DFT results

r2SCAN meta-GGA run on PdAg2K3F9 (space group P-3m1) finished: CBM effective mass = 0.72 m₀
r2SCAN+rVV10 run on InTl2SbCl6 (space group R3) finished: CBM effective mass = 1.30 m₀
mTASK run on ordered Li0.5Na0.5BiS2 (space group P2/m) finished: CBM effective mass = 0.38 m₀
r2SCAN meta-GGA run on lanthanum scandium oxide (LaScO3) (space group R-3c) finished: CBM effective mass = 1.20 m₀
DFT (PBEsol) run on Ti4MgCaO10 (space group Amm2), ε_[001] = +1%, uniaxial (remark: doubtful) finished: CBM effective mass = 1.26 m₀
r2SCAN meta-GGA run on Ba3Ge6O9N4 (space group P3) finished: CBM effective mass = 0.41 m₀
r2SCAN+rVV10 run on AlCd2AgTe4 (space group I-42m) finished: CBM effective mass = 0.13 m₀
DFT (PBEsol) run on ordered MgS0.25Se0.5Te0.25 (space group Pmm2) finished: CBM effective mass = 0.21 m₀